First-principles data

## Bi1 Ga1 O1 Sc4 [Cmcm, orthorhombic]
r²SCAN results
magnitude of the Bi quadrupole coupling constant: 39.0 MHz
position of the highest-frequency peak in the bismuth NQR spectrum: 6.46 MHz
O-site Vzz: 2.83 ×10²¹ V/m²
O quadrupolar asymmetry parameter ηQ: 0.02
magnitude of the O quadrupole coupling constant: 1.75 MHz
position of the highest-frequency peak in the oxygen NQR spectrum: 0.526 MHz

## Ca1 Mn1 S3 Sr1 [Pnma, orthorhombic]
HSE results
calculated minimum direct energy gap: 2.92 eV

## Al1 Ir1 Rh1 Zn1 [F4̄3m, cubic], (110) plane strained biaxially by -2.4%, remaining dimensions unchanged
SevenNet-l3i5 (machine-learned potential) results
wavenumber of the lowest-lying optical phonon at the Brillouin zone centre (negative if imaginary): 164.1 cm⁻¹

## AgSn2Te3 [Immm]
DFT-LDA results
bulk modulus B: 59 GPa

## Rh3 Sn2 Y1 [P6mm, hexagonal], neutral Rh-on-Sn antisite defect, pure-element reservoirs, 36-atom supercell
r2SCAN+D3(BJ) results
defect formation energy: 2.30 eV

## As1 In1 Se1 Zn1 [R3m, rhombohedral], holes in the valence band
r2SCAN+SOC results
remark: The undoped crystal's own electrons and holes change the coefficient by 10 μV/K or more up to 10¹⁹ per cm³ at 900 K, and the second set's often at heavier doping and lower temperature too. Those values hang on the gap, and on giving electrons and holes the same relaxation time. r2SCAN usually makes a gap too narrow. HSE06 gives these bands a gap of 0.90 eV
maximum S²σ/τ at 300 K: 5.4 ×10¹⁰ W/(m K² s)
maximum S²σ/τ at 600 K: 17 ×10¹⁰ W/(m K² s)
maximum S²σ/τ at 900 K: 33 ×10¹⁰ W/(m K² s)

## junction between In₀.₅Al₀.₀₆₂₅Ga₀.₄₃₇₅As₀.₈₇₅Sb₀.₁₂₅ and In₀.₇₅Al₀.₂₅P₀.₉₃₇₅Sb₀.₀₆₂₅ on a (001) InP substrate
HSE06+SOC results
CBO (In₀.₇₅Al₀.₂₅P₀.₉₃₇₅Sb₀.₀₆₂₅ relative to In₀.₅Al₀.₀₆₂₅Ga₀.₄₃₇₅As₀.₈₇₅Sb₀.₁₂₅): 0.469 eV
VBO (In₀.₅Al₀.₀₆₂₅Ga₀.₄₃₇₅As₀.₈₇₅Sb₀.₁₂₅ relative to In₀.₇₅Al₀.₂₅P₀.₉₃₇₅Sb₀.₀₆₂₅): 0.461 eV
calculated energy gap of In₀.₅Al₀.₀₆₂₅Ga₀.₄₃₇₅As₀.₈₇₅Sb₀.₁₂₅: 0.605 eV
calculated energy gap of In₀.₇₅Al₀.₂₅P₀.₉₃₇₅Sb₀.₀₆₂₅: 1.535 eV

## Rb3Mn2Br7 [I4/mmm]
r2SCAN+U+rVV10 results
me* (∥ ab): 0.33 m_e
electron effective mass me* along the c direction: 1.0 m_e